Computed values

Formula; Space group; Theory; Result
Pd₂Ag₃Au₄; C2/m; DFT (r2SCAN); "n(Pd 4d) per atom summed over filled states 9.5; barycentre of the filled part of the Pd 4d band referenced to the Fermi energy -2.12 eV; n(Ag 4d) per atom summed over filled states 9.9; barycentre of the filled part of the Ag 4d band referenced to the Fermi energy -4.47 eV; n(Au 5d) per atom summed over filled states 9.8; barycentre of the filled part of the Au 5d band referenced to the Fermi energy -4.18 eV"
TiCoPdAl; F-43m; DFT (r2SCAN); "n(Ti 3d) per atom summed over filled states 2.9; barycentre of the filled part of the Ti 3d band referenced to the Fermi energy -2.38 eV; n(Co 3d) per atom summed over filled states 7.8; barycentre of the filled part of the Co 3d band referenced to the Fermi energy -2.45 eV; n(Pd 4d) per atom summed over filled states 9.2; barycentre of the filled part of the Pd 4d band referenced to the Fermi energy -4.44 eV"
C6H6Br2Cl2CuN4; C2/c; r2SCAN+rVV10; "n(H 1s) per atom summed over filled states 0.6; VBM-referenced center of mass of the occupied H 1s partial DOS -7.30 eV; n(Br 4p) per atom summed over filled states 5.6; VBM-referenced center of mass of the occupied Br 4p partial DOS -1.31 eV; n(Cl 3p) per atom summed over filled states 5.0; VBM-referenced center of mass of the occupied Cl 3p partial DOS -3.94 eV"
Zr3Fe2Ga4; C2/m; DFT (r2SCAN); "n(Ga 4p) per atom summed over filled states 2.4; barycentre of the filled part of the Ga 4p band referenced to the Fermi energy -2.76 eV"
Cs₂Ti(IO₃)₆; R3̄; DFT (r2SCAN); "n(Cs 5p) per atom summed over filled states 6.0; VBM-referenced center of mass of the occupied Cs 5p partial DOS -5.50 eV; n(Ti 3d) per atom summed over filled states 1.9; VBM-referenced center of mass of the occupied Ti 3d partial DOS -3.55 eV; n(I 5p) per atom summed over filled states 2.2; VBM-referenced center of mass of the occupied I 5p partial DOS -4.94 eV"
brannerite-type MgV₂O₆; C2/m; r2SCAN+rVV10; "n(V 3d) per atom summed over filled states 2.9; VBM-referenced center of mass of the occupied V 3d partial DOS -3.26 eV; n(O 2p) per atom summed over filled states 4.8; VBM-referenced center of mass of the occupied O 2p partial DOS -2.27 eV"
Sr₂CrPt₄Ge₃; P4̄m2; DFT (r2SCAN); "n(Cr 3d) per atom summed over filled states 5.0; barycentre of the filled part of the Cr 3d band referenced to the Fermi energy -1.62 eV; n(Pt 5d) per atom summed over filled states 9.1; barycentre of the filled part of the Pt 5d band referenced to the Fermi energy -3.66 eV; n(Ge 4s) per atom summed over filled states 1.5; barycentre of the filled part of the Ge 4s band referenced to the Fermi energy -9.03 eV"
RbAgVTe3; P21/m; r2SCAN+rVV10; "n(Rb 4p) per atom summed over filled states 6.0; barycentre of the filled part of the Rb 4p band referenced to the Fermi energy -11.73 eV; n(Ag 4d) per atom summed over filled states 9.8; barycentre of the filled part of the Ag 4d band referenced to the Fermi energy -4.80 eV; n(V 3d) per atom summed over filled states 3.8; barycentre of the filled part of the V 3d band referenced to the Fermi energy -1.68 eV"
LiCa2NpO6; R3; DFT (r2SCAN); "n(Np 6d) per atom summed over filled states 1.8; VBM-referenced center of mass of the occupied Np 6d partial DOS -3.27 eV; n(Np 5f) per atom summed over filled states 3.5; VBM-referenced center of mass of the occupied Np 5f partial DOS -1.94 eV; n(O 2p) per atom summed over filled states 4.8; VBM-referenced center of mass of the occupied O 2p partial DOS -1.90 eV"
C9H13NO6S; P21; r2SCAN+rVV10; "n(N 2p) per atom summed over filled states 3.9; VBM-referenced center of mass of the occupied N 2p partial DOS -6.94 eV; n(S 3p) per atom summed over filled states 1.5; VBM-referenced center of mass of the occupied S 3p partial DOS -6.40 eV"
ordered Cs₀.₅Rb₀.₅Br; P4/mmm; r2SCAN+rVV10; "n(Cs 5p) per atom summed over filled states 6.0; VBM-referenced center of mass of the occupied Cs 5p partial DOS -6.77 eV; n(Rb 4p) per atom summed over filled states 6.0; VBM-referenced center of mass of the occupied Rb 4p partial DOS -9.29 eV; n(Br 4p) per atom summed over filled states 5.8; VBM-referenced center of mass of the occupied Br 4p partial DOS -0.65 eV"
VCoNiZn; F-43m; DFT (r2SCAN); "n(Zn 3d) per atom summed over filled states 9.9; barycentre of the filled part of the Zn 3d band referenced to the Fermi energy -7.33 eV"
Mg14ZnVO16; Pmmm; r2SCAN+U; "n(Zn 3d) per atom summed over filled states 9.9; VBM-referenced center of mass of the occupied Zn 3d partial DOS -7.01 eV; n(V 3d) per atom summed over filled states 3.6; VBM-referenced center of mass of the occupied V 3d partial DOS -1.10 eV; n(O 2p) per atom summed over filled states 5.5; VBM-referenced center of mass of the occupied O 2p partial DOS -4.96 eV"
Ba₄AuSi₂₂; Ama2; DFT (r2SCAN); "n(Ba 5p) per atom summed over filled states 6.0; barycentre of the filled part of the Ba 5p band referenced to the Fermi energy -14.54 eV; n(Au 5d) per atom summed over filled states 9.6; barycentre of the filled part of the Au 5d band referenced to the Fermi energy -5.80 eV; n(Si 3p) per atom summed over filled states 3.0; barycentre of the filled part of the Si 3p band referenced to the Fermi energy -4.52 eV"
Sc3Pt2Ga3; P-62m; DFT (r2SCAN); "n(Ga 4p) per atom summed over filled states 2.3; barycentre of the filled part of the Ga 4p band referenced to the Fermi energy -2.84 eV"
In₂As; P3̄m1; r2SCAN+rVV10; "n(In 5s) per atom summed over filled states 1.2; barycentre of the filled part of the In 5s band referenced to the Fermi energy -4.86 eV; n(In 5p) per atom summed over filled states 1.6; n(As 4s) per atom summed over filled states 1.6; barycentre of the filled part of the As 4s band referenced to the Fermi energy -10.64 eV; n(As 4p) per atom summed over filled states 3.7"